First-principles data

According to MACE-MPA-0 (machine-learned potential), BaCaLaAsO6 [F-43m] has a unit cell volume (40 atoms) of 590.5 Å³.

According to vdW-DF2, A15 V3Ir [Pm-3n] has a volume of the conventional unit cell (8 atoms) of 115.7 Å³ and a volume per atom of 14.46 Å³.

At the r²SCAN level, LaIrFeB2 [I-4m2] shows a volume of the conventional unit cell (Z = 2) of 148.0 Å³ and a volume per atom of 14.80 Å³.

At the LDA level, zinc blende AlP [F-43m] shows a cell volume (8 atoms) of 161.5 Å³.

At the PBE level, BaCaRu2O6 [Imm2] shows a volume of the conventional unit cell of 252.2 Å³, a number of formula units Z of 2 and a volume per atom of 12.61 Å³.

According to r²SCAN+rVV10, BaIn2Te4 [Cccm] has a unit cell volume of 1057 Å³ and a number of formula units Z of 4.

According to HSE06, inverse spinel NiFe2O4 [Imma] has a unit-cell volume of 289.5 Å³ and a number of formula units Z of 4.

At the r²SCAN level, anti-Th3P4-type Yb4As3 shows a cell volume of 671.2 Å³, a number of formula units Z of 4 and a volume per atom of 23.97 Å³.

According to r²SCAN, TiNbV4 [F-43m] has a cell volume V (Z = 4) of 357.4 Å³.

At the r²SCAN+U level, Sr2NiO3Cl [P4/nmm] shows a unit-cell volume of 215.6 Å³ and a number of formula units Z of 2.

According to r²SCAN, Rb2Ni5Se5 [Immm] has a cell volume V of 1066 Å³ and a number of atoms in the cell of 48.

According to rev-vdW-DF2, TiSe2 [P63mc] has a cell volume of 131.3 Å³ and a number of atoms in the cell of 6.

According to HISS, SrPtSn2Si [I4mm] has a unit cell volume of 229.6 Å³ and a number of formula units Z of 2.

At the r²SCAN+rVV10 level, CsRb2IrBr6 [Pmmn] shows a conventional cell volume (Z = 2) of 778.8 Å³ and a volume per atom of 38.94 Å³.

According to r²SCAN, Ca2GeO4 [Imma] has a unit cell volume of 743.1 Å³ and a number of formula units Z of 8.

According to r²SCAN, Ti2Ge3O10 [Cm] has a conventional cell volume of 586.2 Å³ and a number of formula units Z of 4.

At the PBEsol level, Fe5Ni [C2/m] (remark: not the ground state) shows a conventional cell volume (12 atoms) of 120.1 Å³.

According to PBEsol, HfSi2Ge3N8 [C2/m] has a volume of the conventional unit cell of 279.8 Å³ and a number of atoms in the cell of 28.

According to r²SCAN, PdTi39N40 [I4/m] has a volume of the conventional unit cell of 1526 Å³, a number of formula units Z of 2 and a volume per atom of 9.540 Å³.

At the r²SCAN level, NbFeRhPt [Pmmm] shows a unit cell volume of 58.04 Å³ and a number of formula units Z of 1.

According to PBEsol, CaLaNi2C6 [Fm-3m] has a unit cell volume of 462.1 Å³, a number of formula units Z of 4 and a volume per atom of 11.55 Å³.

According to PBEsol, Zr5TaZn4 [P4/mmm] has a volume of the unit cell of 182.9 Å³ and a number of atoms in the cell of 10.

According to r²SCAN+rVV10, Ga2Te2Se [Cc] has a unit cell volume of 587.2 Å³ and a number of formula units Z of 4.

According to revTPSS, IrSi2 [Fm-3m] has a volume of the unit cell of 182.3 Å³ and a number of formula units Z of 4.